Compound, Space group, Case, Functional, Result
rhombohedral YAgO2, "R-3m, rhombohedral", neutral O vacancy, r²SCAN, change of the net moment by a vacancy 0.00 μB
tetragonal La5SbTe3I (001), "I4mm, tetragonal", -, r2SCAN+rVV10, surface energy 0.48 J/m²
cubic K4CePa3O12, "Im-3m, cubic", -, r²SCAN, interband ε2 (0.5 eV) 0.34; interband ε2 (0.75 eV) 0.08; interband ε2 (1 eV) 0.08; interband ε2 (1.25 eV) 0.11; interband ε2 (1.5 eV) 0.40; interband ε2 (2 eV) 0.20
tetragonal Ti2VPd, "P4/mmm, tetragonal", -, r²SCAN, largest spin moment within a sphere 1.28 μB